First-principles data

ZrRhZn in Cmcm by DFT-r2SCAN → volume-specific absorption cross-section σ_abs/V of a small sphere in H₂O (400–700 nm) 14 μm²/μm³, volume-specific absorption cross-section σ_abs/V of a small sphere in H₂O (700–1350 nm) 6.2 μm²/μm³
Sr2PdAuSb2 in P-6m2 by r2SCAN+rVV10 → volume-specific absorption cross-section σ_abs/V of a small sphere in H₂O (400–700 nm) 18 μm²/μm³, volume-specific absorption cross-section σ_abs/V of a small sphere in H₂O (700–1350 nm) 8.7 μm²/μm³
ScPt2Cu in Pmmm by DFT-r2SCAN → volume-specific absorption cross-section σ_abs/V of a small sphere in H₂O (400–700 nm) 15 μm²/μm³, volume-specific absorption cross-section σ_abs/V of a small sphere in H₂O (700–1350 nm) 4.5 μm²/μm³
Y6Bi2As3Te in C2/m by r2SCAN+rVV10 → volume-specific absorption cross-section σ_abs/V of a small sphere in H₂O (400–700 nm) 10 μm²/μm³, volume-specific absorption cross-section σ_abs/V of a small sphere in H₂O (700–1350 nm) 4.5 μm²/μm³
VWRh6 in P4/mmm by DFT-r2SCAN → volume-specific absorption cross-section σ_abs/V of a small sphere in H₂O (400–700 nm) 6.0 μm²/μm³, volume-specific absorption cross-section σ_abs/V of a small sphere in H₂O (700–1350 nm) 2.1 μm²/μm³
SrSn3Sb4 in Pnma by r2SCAN+rVV10 → volume-specific absorption cross-section σ_abs/V of a small sphere in H₂O (400–700 nm) 7.3 μm²/μm³, volume-specific absorption cross-section σ_abs/V of a small sphere in H₂O (700–1350 nm) 1.7 μm²/μm³
EuRuB in P4/nmm by r2SCAN+rVV10 → volume-specific absorption cross-section σ_abs/V of a small sphere in H₂O (400–700 nm) 16 μm²/μm³, volume-specific absorption cross-section σ_abs/V of a small sphere in H₂O (700–1350 nm) 12 μm²/μm³
Co2Ni2Pt in C2/m by DFT-r2SCAN → volume-specific absorption cross-section σ_abs/V of a small sphere in H₂O (400–700 nm) 13 μm²/μm³, volume-specific absorption cross-section σ_abs/V of a small sphere in H₂O (700–1350 nm) 3.6 μm²/μm³
Mg2IrPd in P4/mmm by DFT-r2SCAN → volume-specific absorption cross-section σ_abs/V of a small sphere in H₂O (400–700 nm) 20 μm²/μm³, volume-specific absorption cross-section σ_abs/V of a small sphere in H₂O (700–1350 nm) 4.7 μm²/μm³
AgZr6N4 in Cmcm by DFT-r2SCAN → volume-specific absorption cross-section σ_abs/V of a small sphere in H₂O (400–700 nm) 21 μm²/μm³, volume-specific absorption cross-section σ_abs/V of a small sphere in H₂O (700–1350 nm) 5.1 μm²/μm³
La2Cu3Zn5 in Ibam by DFT-r2SCAN → volume-specific absorption cross-section σ_abs/V of a small sphere in H₂O (400–700 nm) 21 μm²/μm³, volume-specific absorption cross-section σ_abs/V of a small sphere in H₂O (700–1350 nm) 4.2 μm²/μm³
Ba3RuO7 in P4/mbm by DFT-r2SCAN → volume-specific absorption cross-section σ_abs/V of a small sphere in H₂O (400–700 nm) 28 μm²/μm³, volume-specific absorption cross-section σ_abs/V of a small sphere in H₂O (700–1350 nm) 6.8 μm²/μm³